C16H22O10Pb2 [P-1, triclinic] was studied in r²SCAN+rVV10, where its distance between the nearest hydrogen and oxygen atoms equals 0.99 Å, its distance between the nearest hydrogen and carbon atoms equals 1.09 Å, its distance between the nearest carbon and oxygen atoms equals 1.25 Å, its NN C–C separation equals 1.39 Å and its distance between the nearest lead and oxygen atoms equals 2.38 Å.

Be2Zn7As6 [P21, monoclinic] was studied in r²SCAN, where its ρ equals 5.66 g cm⁻³, its formation energy ΔE_cp relative to the most competing phases equals 25 meV per atom and its cohesive energy (E_coh) equals 2.53 eV per atom.